Calculations on CeEuNi2Sn4 [Amm2, no. 38] with r2SCAN yield a worst-axis resistivity scaling figure of merit ρ0 × λ of 29.7 ×10⁻¹⁶ Ω m². Calculations on Fe4P2Y [P42/mnm, no. 136] with r2SCAN yield a worst-axis resistivity scaling figure of merit ρ0 × λ of 28.2 ×10⁻¹⁶ Ω m² and a current spin polarisation P of 7 %. With r2SCAN, we obtain for La4Y3ScS8 [R-3m] a worst-axis resistivity scaling figure of merit ρ0 × λ of 14.6 ×10⁻¹⁶ Ω m². With r2SCAN, we obtain for Al4Au4Ba [P42/nmc, no. 137] a worst-axis resistivity scaling figure of merit ρ0 × λ of 29.3 ×10⁻¹⁶ Ω m². With r2SCAN, we obtain for VMnAlB2 [Amm2] a worst-axis resistivity scaling figure of merit ρ0 × λ of 41.3 ×10⁻¹⁶ Ω m². With r2SCAN, we obtain for Ga4IrPd3 [R3, no. 146] a worst-axis resistivity scaling figure of merit ρ0 × λ of 17.8 ×10⁻¹⁶ Ω m². Calculations on AlGa3Sr3 [C2/m, no. 12] with r2SCAN yield a worst-axis resistivity scaling figure of merit ρ0 × λ of 62.3 ×10⁻¹⁶ Ω m². Calculations on Ca2Pd2Sb [C2/c, no. 15] with r2SCAN yield a worst-axis resistivity scaling figure of merit ρ0 × λ of 41.2 ×10⁻¹⁶ Ω m². Calculations on Ba3Cu3Zn8 [Immm, no. 71] with r2SCAN yield a worst-axis resistivity scaling figure of merit ρ0 × λ of 26.3 ×10⁻¹⁶ Ω m². Calculations on Mg6Pd5Pt [Cmmm, no. 65] with r2SCAN yield a worst-axis resistivity scaling figure of merit ρ0 × λ of 18.3 ×10⁻¹⁶ Ω m². With r2SCAN, we obtain for Ag2Mg3Y2 [C2/m, no. 12] a worst-axis resistivity scaling figure of merit ρ0 × λ of 16.4 ×10⁻¹⁶ Ω m². Calculations on H5Pa2 [Ibam, no. 72] with r2SCAN yield a worst-axis resistivity scaling figure of merit ρ0 × λ of 15.4 ×10⁻¹⁶ Ω m². Calculations on Ag2In8Sn3 [C2/m, no. 12] with r2SCAN yield a worst-axis resistivity scaling figure of merit ρ0 × λ of 21.8 ×10⁻¹⁶ Ω m². Calculations on Be2Pa3Si4 [C2/m, no. 12] with r2SCAN yield a worst-axis resistivity scaling figure of merit ρ0 × λ of 19.1 ×10⁻¹⁶ Ω m². Calculations on RuTa [P4/mmm, no. 123] with r2SCAN yield a worst-axis resistivity scaling figure of merit ρ0 × λ of 6.90 ×10⁻¹⁶ Ω m². With r2SCAN, we obtain for B2HfNi5 [Immm, no. 71] a worst-axis resistivity scaling figure of merit ρ0 × λ of 20.8 ×10⁻¹⁶ Ω m².